Q: What does r2SCAN+D4 give for lithium platinum hydride (Li2PtH2) (#139)?
A: The net moment is 0.00 μB/formula unit.

Q: What does r2SCAN+rVV10 give for PbAgSeF (#129)?
A: The total magnetic moment is 0.00 μB/formula unit.

Task: estimate the DFT-PBEsol result for RbH3Cu2S2O10 (#12) (remark: not the ground state).
Answer: magnetic moment 2.00 μB per formula unit

Task: estimate the PBE+U result for rubidium indium cobalt fluoride (RbIn2CoF10) (#51).
Answer: total magnetic moment per formula unit 0.00 μB

Q: What does DFT-r2SCAN give for lanthanum aluminum nitride (La2AlN3) (#62)?
A: The net magnetic moment is 0.00 μB per formula unit.

Task: estimate the DFT-HSE06 result for hexagonal La(OH)3 (P63/m).
Answer: net moment per formula unit 0.00 μB

Task: estimate the DFT-PBE result for LiBeGe (F-43m).
Answer: net moment per formula unit 0.00 μB

Task: estimate the r2SCAN+U result for titanium vanadium oxide (TiV2O7) (#205).
Answer: magnetic moment 0.00 μB/formula unit

Q: What does r2SCAN+rVV10 give for scandium aluminum phosphide (ScAlP) (#139)?
A: The total spin moment per formula unit is 0.00 μB.

Task: estimate the r2SCAN+U+rVV10 result for MnMoCl6 (P1) (remark: the magnetic order is undecided).
Answer: magnetic moment per formula unit 0.00 μB

Q: What does DFT-r2SCAN give for strontium calcium cadmium fluoride (SrCaCdF6) (#129)?
A: The net magnetic moment is 0.00 μB/formula unit.

Task: estimate the DFT-r2SCAN result for CuGeC (P3).
Answer: net magnetic moment per formula unit 0.00 μB

Q: What does r2SCAN+U give for NiGeWO6 (#102)?
A: The total spin moment is 0.00 μB/formula unit.

Q: What does DFT-r2SCAN give for Cu6ZnSn (I41/amd)?
A: The total magnetic moment is 0.00 μB/formula unit.

Task: estimate the DFT-HSE06 result for strontium hafnium oxide (Sr2Hf7O16) (#148).
Answer: total spin moment per formula unit 0.00 μB

Q: What does r2SCAN+rVV10 give for copper chromium sulfide (Cu2CrS4) (#111)?
A: The total magnetic moment is 0.00 μB per formula unit.

Task: estimate the DFT-r2SCAN result for rubidium sodium lithium oxide (Rb2Na9LiO6) (#6).
Answer: total magnetic moment 0.00 μB/formula unit

Task: estimate the r2SCAN+U result for NiGeRuO5 (#9).
Answer: total magnetic moment per formula unit 0.00 μB

Task: estimate the r2SCAN+rVV10 result for TaMoCo5Ni (P4/mmm) (remark: another spin order may be lower).
Answer: magnetic moment 1.87 μB/formula unit

Q: What does DFT-r2SCAN give for Li2MnPt2 intermetallic (#139)?
A: The total magnetic moment is 0.00 μB per formula unit.

Task: estimate the r2SCAN+U result for barium cadmium nickel fluoride (BaCdNiF6) (#163).
Answer: total magnetic moment per formula unit 2.00 μB

Task: estimate the DFT-HSE06 result for Na2Ca(O2)2 (I-42d).
Answer: magnetic moment 0.00 μB/formula unit

Q: What does SCAN+rVV10 give for PuCl3 (plutonium trichloride) (#176)?
A: The net moment is 5.0 μB/formula unit.

Q: What does PBEsol+SOC give for MoAu6Al intermetallic (#123) (remark: not the ground state; doubtful: the run may have ended in a false, metastable or unconverged electronic or spin state)?
A: The net moment is 0.00 μB/formula unit.